Computed values

Crystal  Space group  Method  Result
orthorhombic barium mercury arsenide (Ba₂HgAs₂)  Cmc2₁  r²SCAN  unit cell volume (20 atoms) 657.3 Å³
tetragonal Tl-Sn-Bi compound TlSnBi  I4mm  GGA-PBEsol  unit-cell volume (Z = 2) 174.2 Å³
monoclinic barium lanthanum antimonide (Ba₃La₂Sb₄)  P2₁/c  r²SCAN  volume of the unit cell 685.1 Å³; number of formula units Z 2
tetragonal CSe₂  P4₂/mnm  MACE-MPA-0+D3(BJ) (machine-learned potential)  cell volume 171.4 Å³; number of atoms in the cell 6
triclinic C₁₆H₁₂O₁₀  P1̄  r²SCAN+rVV10  unit cell volume 709.8 Å³; number of formula units Z 2
BaCO3  P63mc  GGA-PBE  unit cell volume 157.2 Å³; number of formula units Z 2
tetragonal NaBVO₄  I4̄  r²SCAN  unit cell volume (Z = 2) 170.0 Å³
cubic lutetium nitride (Lu₄N₃)  Pm3̄m  r²SCAN  cell volume V (Z = 1) 106.1 Å³
cubic SiO₂  Fd3̄m  MACE-MPA-0 (machine-learned potential)  unit cell volume 415.0 Å³; number of formula units Z 8; volume per atom 17.29 Å³
Mg2CdZn2Te5  R3m  DFT-LDA  unit cell volume (hexagonal axes, 30 atoms) 911.5 Å³
trigonal RbNaGeF₆  P312  PBEsol+D3(BJ)  cell volume 152.0 Å³; number of formula units Z 1; volume per atom 16.88 Å³
Ba2MnI6  P21/c  r²SCAN+U+rVV10  volume of the conventional unit cell 718.4 Å³; number of formula units Z 2
CdZnS2  P3m1  r²SCAN  conventional cell volume (4 atoms) 89.10 Å³
tetragonal Ca₂LaReO₄(PO₄)₂  I4₁/amd  r²SCAN  unit cell volume 983.5 Å³; number of formula units Z 4
orthorhombic vanadium cobalt boride (VCo₂B₄)  Immm  r²SCAN  cell volume (14 atoms) 107.4 Å³; volume per atom 7.670 Å³
As2InSe4Cl  C2/m  r²SCAN  unit cell volume 407.3 Å³; number of formula units Z 2; volume per atom 25.46 Å³
rhombohedral LiCo(CO₃)₂  R3̄  r²SCAN+U  unit cell volume (hexagonal axes, 30 atoms) 255.6 Å³
trigonal Ga₃AlN₂P₂  P3m1  PET-OMat-S (machine-learned potential)  unit cell volume (8 atoms) 126.2 Å³
rhombohedral zinc chromium titanium oxide (ZnCr₂TiO₆)  R3  r²SCAN+U  unit cell volume (hexagonal axes) 300.9 Å³; number of atoms in the cell 30; volume per atom 10.03 Å³
Li2AuBi  F-43m  PET-MAD-S 1.6 (machine-learned potential)  volume of the unit cell (Z = 4) 305.2 Å³; volume per atom 19.08 Å³
tetragonal indium gallium nitride (InGa₄N₅)  I4̄m2  r²SCAN+SOC  unit cell volume 242.7 Å³; number of formula units Z 2; volume per atom 12.14 Å³
trigonal potassium silver tin fluoride (KAgSnF₆)  P312  SevenNet-0+D3(BJ) (machine-learned potential)  volume of the conventional unit cell 163.8 Å³; number of formula units Z 1
monoclinic Th₇Ge₂Si₁₁  Pm  r²SCAN  unit cell volume (20 atoms) 426.6 Å³
cubic rubidium uranium hafnium selenide (Rb₂UHfSe₆)  Fm3̄m  r²SCAN+rVV10  cell volume (40 atoms) 1205 Å³; volume per atom 30.13 Å³